First-principles data

RhCo (Pm-3m)
functional: PBEsol
total magnetic moment: 3.09 μB/formula unit

β-RhLiO2
functional: PBE
total magnetic moment: 0.00 μB per formula unit

AcMnIO6 (P312)
functional: r2SCAN
total magnetic moment: 0.00 μB per formula unit

orthorhombic Cr2SiB2 (No. 65)
functional: r2SCAN
magnetic moment: 0.00 μB/formula unit

orthorhombic ZnLuRbF6 (No. 74)
functional: PBE0
net moment per formula unit: 0.00 μB

LiNb6Sb4Te10 (I-43m)
functional: r2SCAN
total spin moment per formula unit: 0.00 μB

monoclinic IrTe2 (No. 12)
functional: vdW-DF-cx
magnetic moment: 0.00 μB per formula unit

orthorhombic CuSi2 (No. 64)
functional: optB86b-vdW
total spin moment: 0.00 μB per formula unit

tetragonal Nb2Ti2Bi2SrO12 (No. 115)
functional: r2SCAN
magnetic moment: 0.00 μB/formula unit

monoclinic NiCo2Fe3 (No. 10)
functional: HSE03
remark: doubtful: the cell isn't fully relaxed; another spin order may be lower
magnetic moment: 14.48 μB per formula unit

CsLaO2 (P63/mmc)
functional: r2SCAN
net magnetic moment: 0.00 μB per formula unit

rhombohedral TiBr3 (No. 167)
functional: r2SCAN+rVV10
total magnetic moment per formula unit: 0.00 μB